Simulation summary

crystal; symmetry; theory; result
zinc oxide (ZnO); -; revPBE; cell volume (Z = 2) 50.56 Å³
lithium copper bromide (Li₂CuBr₃); P3̄m1; PBE+D3(BJ); volume of the unit cell (Z = 1) 116.8 Å³
indium gallium aluminum phosphide (InGaAlP₃); P3m1; PET-OMAD-S (machine-learned potential); "unit cell volume 131.6 Å³; number of formula units Z 1"
aluminum tungsten hafnium nitride (Al₂WHfN₄); P3m1; PET-OMat-S (machine-learned potential); unit cell volume (16 atoms) 160.7 Å³
Sr2MgPoO6; P21/c; r2SCAN; "unit cell volume 266.8 Å³; number of atoms in the cell 20"
C₁₆H₁₂S₂; P2₁; SevenNet-l3i5+D3(BJ) (machine-learned potential); unit cell volume (Z = 2) 626.4 Å³
lanthanum yttrium silicide (La₃Y₂Si₅); C2/c; r2SCAN; "volume of the unit cell 1949 Å³; number of formula units Z 8"
titanium molybdenum silicide (TiMoSi₄); C2/m; PBEsol; volume of the conventional unit cell (Z = 2) 162.9 Å³
AlHf₂N MAX phase; -; r2SCAN; "conventional cell volume (Z = 2) 125.0 Å³; volume per atom 15.63 Å³"
lanthanum gold oxide (LaAuO₃); P2/c; HSE06; "unit-cell volume 147.5 Å³; number of atoms in the cell 10; volume per atom 14.75 Å³"
PbZnCu₂S₂Se₂; Fmm2; PET-OMat-S (machine-learned potential); "unit-cell volume 729.5 Å³; number of formula units Z 4"
TiSiCO₆; P2; PBE; unit cell volume (Z = 1) 123.0 Å³
barium protactinium oxide (Ba₅Pa₄O₁₅); P3̄c1; r2SCAN; "unit cell volume 827.5 Å³; number of atoms in the cell 48"
ordered Ti₀.₅Zr₀.₅; Pmma; EAM (force field); "unit-cell volume 80.90 Å³; number of atoms in the cell 4; volume per atom 20.23 Å³"
Hg3Te3SO12; P-1; r2SCAN+rVV10; "unit cell volume 587.9 Å³; number of atoms in the cell 38; volume per atom 15.47 Å³"
lutetium bismuth chloride (LuBiCl₆); R3̄; r2SCAN+rVV10; unit cell volume (hexagonal axes, 24 atoms) 651.1 Å³
SnYS₂I; Pnma; r2SCAN+rVV10; volume of the conventional unit cell (20 atoms) 590.0 Å³
rock-salt KH; -; r2SCAN; cell volume (Z = 4) 181.1 Å³
cadmium nickel oxide (Cd₅Ni₂O₈); Immm; r2SCAN+U; volume of the conventional unit cell (30 atoms) 375.9 Å³
AlGaN2; P3m1; PBEsol; "unit cell volume 131.1 Å³; number of formula units Z 3"
ZrMnCoGe; F-43m; rev-vdW-DF2; "volume of the conventional unit cell 217.8 Å³; number of formula units Z 4"
lead tin oxide (PbSnO₂); P4mm; PBE+D3(BJ); "unit cell volume (Z = 1) 74.61 Å³; volume per atom 18.65 Å³"
YFe₂Al₁₀ intermetallic; Cmcm; r2SCAN; "conventional cell volume 798.2 Å³; number of atoms in the cell 52"
WRhNi4; F-43m; HSE06; conventional cell volume (Z = 4) 276.2 Å³